r2SCAN run on Sr2Pd6Ge (C2/m) finished: Pd 4d electron count per atom (filled states) = 9.5, Pd 4d-band center vs. EF (occupied states) = -2.75 eV, Ge 4s electron count per atom (filled states) = 1.5, Ge 4s-band center vs. EF (occupied states) = -9.27 eV, Ge 4p electron count per atom (filled states) = 2.8, Ge 4p-band center vs. EF (occupied states) = -3.81 eV
r2SCAN run on Sc2TeO6 (P42/mnm) finished: O 2p electron count per atom (filled states) = 5.0, centre of gravity of the occupied O 2p states with respect to the top of the valence band = -2.55 eV
r2SCAN+rVV10 run on K4HgBi2 (R-3m) finished: K 3p electron count per atom (filled states) = 6.0, centre of gravity of the occupied K 3p states with respect to the top of the valence band = -14.74 eV, Hg 5d electron count per atom (filled states) = 9.9, centre of gravity of the occupied Hg 5d states with respect to the top of the valence band = -7.06 eV, Bi 6s electron count per atom (filled states) = 1.8, centre of gravity of the occupied Bi 6s states with respect to the top of the valence band = -9.82 eV
r2SCAN run on CsMnTiS3 (P-1) finished: S 3p electron count per atom (filled states) = 4.9, centre of gravity of the occupied S 3p states with respect to the top of the valence band = -3.53 eV
r2SCAN run on PuGa2 (P6/mmm) finished: Ga 4p electron count per atom (filled states) = 1.8, Ga 4p-band center vs. EF (occupied states) = -2.86 eV
r2SCAN+U run on NaCoH2BP2O9 (P21/c) finished: Co 3d electron count per atom (filled states) = 7.2, centre of gravity of the occupied Co 3d states with respect to the top of the valence band = -2.18 eV, H 1s electron count per atom (filled states) = 0.4, centre of gravity of the occupied H 1s states with respect to the top of the valence band = -8.07 eV, B 2p electron count per atom (filled states) = 1.1, centre of gravity of the occupied B 2p states with respect to the top of the valence band = -7.43 eV
r2SCAN+rVV10 run on C3H4BrCdN3S (P21/c) finished: H 1s electron count per atom (filled states) = 0.6, centre of gravity of the occupied H 1s states with respect to the top of the valence band = -6.02 eV, S 3p electron count per atom (filled states) = 4.5, centre of gravity of the occupied S 3p states with respect to the top of the valence band = -2.04 eV, Br 4p electron count per atom (filled states) = 5.7, centre of gravity of the occupied Br 4p states with respect to the top of the valence band = -1.24 eV
r2SCAN run on Sc5Pt2Au2 (Cmce) finished: Sc 3d electron count per atom (filled states) = 1.8, Sc 3d-band center vs. EF (occupied states) = -2.24 eV, Pt 5d electron count per atom (filled states) = 9.0, Pt 5d-band center vs. EF (occupied states) = -3.91 eV, Au 5d electron count per atom (filled states) = 9.6, Au 5d-band center vs. EF (occupied states) = -5.21 eV
r2SCAN+rVV10 run on BaCoZnP (P4/nmm) finished: Ba 5p electron count per atom (filled states) = 6.0, Ba 5p-band center vs. EF (occupied states) = -14.04 eV, Co 3d electron count per atom (filled states) = 8.0, Co 3d-band center vs. EF (occupied states) = -2.28 eV, Zn 3d electron count per atom (filled states) = 10, Zn 3d-band center vs. EF (occupied states) = -7.29 eV
r2SCAN+rVV10 run on Mg2In2Bi (P4/mbm) finished: In 5s electron count per atom (filled states) = 1.4, In 5s-band center vs. EF (occupied states) = -5.45 eV, In 5p electron count per atom (filled states) = 2.6, In 5p-band center vs. EF (occupied states) = -3.08 eV, Bi 6s electron count per atom (filled states) = 1.9, Bi 6s-band center vs. EF (occupied states) = -10.81 eV
r2SCAN run on Cs2Ti2O5 (C2/m) finished: Cs 5p electron count per atom (filled states) = 5.9, centre of gravity of the occupied Cs 5p states with respect to the top of the valence band = -6.62 eV, Ti 3d electron count per atom (filled states) = 2.1, centre of gravity of the occupied Ti 3d states with respect to the top of the valence band = -2.17 eV, O 2p electron count per atom (filled states) = 5.0, centre of gravity of the occupied O 2p states with respect to the top of the valence band = -1.48 eV
r2SCAN run on KTlMo2O8 (P-3m1) finished: K 3p electron count per atom (filled states) = 6.0, centre of gravity of the occupied K 3p states with respect to the top of the valence band = -10.62 eV, Tl 6s electron count per atom (filled states) = 0.7, centre of gravity of the occupied Tl 6s states with respect to the top of the valence band = -5.61 eV, Tl 6p electron count per atom (filled states) = 0.6, centre of gravity of the occupied Tl 6p states with respect to the top of the valence band = -3.39 eV
r2SCAN+rVV10 run on AgBiP2Se6 (R-3) finished: Se 4p electron count per atom (filled states) = 4.4, centre of gravity of the occupied Se 4p states with respect to the top of the valence band = -2.67 eV
r2SCAN run on Ti2TaPtN (P4/mmm) finished: Ti 3d electron count per atom (filled states) = 2.8, Ti 3d-band center vs. EF (occupied states) = -2.30 eV, Ta 5d electron count per atom (filled states) = 3.8, Ta 5d-band center vs. EF (occupied states) = -3.00 eV, Pt 5d electron count per atom (filled states) = 8.8, Pt 5d-band center vs. EF (occupied states) = -3.89 eV
r2SCAN run on Y2Sc2Ge2C (I4/mmm) finished: Y 4d electron count per atom (filled states) = 1.9, Sc 3d electron count per atom (filled states) = 1.8, Ge 4s electron count per atom (filled states) = 1.4, Ge 4s-band center vs. EF (occupied states) = -8.47 eV, Ge 4p electron count per atom (filled states) = 3.4, Ge 4p-band center vs. EF (occupied states) = -2.19 eV
r2SCAN run on Hf2TaNi9 (P4/mmm) finished: Hf 5d electron count per atom (filled states) = 3.2, Hf 5d-band center vs. EF (occupied states) = -4.11 eV, Ta 5d electron count per atom (filled states) = 4.1, Ta 5d-band center vs. EF (occupied states) = -4.19 eV, Ni 3d electron count per atom (filled states) = 8.8, Ni 3d-band center vs. EF (occupied states) = -2.96 eV